First-principles data

CuNbO3 in C2/m by r2SCAN with HSE06 band edges → p-type doping limit above the VBM 0.47 eV, n-type pinning energy below the conduction band minimum 0.80 eV
BaBPO5 in P3221 by r2SCAN with HSE06 band edges (remark: only lower bounds) → p-type doping limit above the VBM 0.92 eV, n-type pinning energy below the conduction band minimum 2.37 eV